Computed values

1. DyBi2O4I (P4/mmm): r2SCAN (remark: 4f levels left out) distance to the convex hull 0.0 meV atom⁻¹, volumetric mass density 8.67 g/cm^3, formation enthalpy with spin-orbit coupling -2.013 eV atom⁻¹
2. orthorhombic pentalithium aluminate (Pbca): r2SCAN distance to the convex hull 0.0 meV atom⁻¹, cohesion energy 4.68 eV atom⁻¹, volumetric mass density 2.29 g/cm^3; vs experimental value: Li5AlO4 (phase not stated): density 2.22 g/cm³
3. hexagonal CuRb5P2 (P63/mmc): r2SCAN+rVV10 distance to the convex hull 0.0 meV atom⁻¹, cohesion energy 2.28 eV atom⁻¹, volumetric mass density 3.33 g/cm^3
4. orthorhombic HgYKSe3 (Cmcm): r2SCAN+rVV10 distance to the convex hull 41 meV atom⁻¹, cohesion energy 3.77 eV atom⁻¹, volumetric mass density 5.59 g/cm^3, formation enthalpy with spin-orbit coupling -1.425 eV atom⁻¹
5. triclinic Ga2MnTeSe3 (P1): r2SCAN+rVV10 distance to the convex hull 15 meV atom⁻¹, cohesion energy 3.56 eV atom⁻¹, volumetric mass density 5.05 g/cm^3, formation enthalpy with spin-orbit coupling -0.676 eV atom⁻¹
6. monoclinic BiSr4SbBr2 (P2/m): r2SCAN+rVV10 distance to the convex hull 59 meV atom⁻¹, cohesion energy 3.65 eV atom⁻¹, volumetric mass density 4.78 g/cm^3, formation enthalpy with spin-orbit coupling -1.638 eV atom⁻¹
7. monoclinic PaTm2Tl2S6 (C2/m): r2SCAN+rVV10 (remark: 4f levels left out) distance to the convex hull 40 meV atom⁻¹, volumetric mass density 6.39 g/cm^3, net magnetic moment excluding 4f moments 1 μB per formula unit, formation enthalpy with spin-orbit coupling -1.718 eV atom⁻¹
8. trigonal NpU2Cs3S9 (P-3m1): r2SCAN+rVV10 distance to the convex hull 0.0 meV atom⁻¹, cohesion energy 4.77 eV atom⁻¹, volumetric mass density 5.44 g/cm^3, formation enthalpy with spin-orbit coupling -1.649 eV atom⁻¹